* triclinic C16H6CuN8 in P-1: r2SCAN+rVV10 wavelength (dip in reflectance) 500 nm, reflectance (dip in reflectance) 5 %
* tetragonal Sr2Sc2Sn2O in I4/mmm: DFT-r2SCAN wavelength (dip in reflectance) 430 nm, reflectance (dip in reflectance) 38 %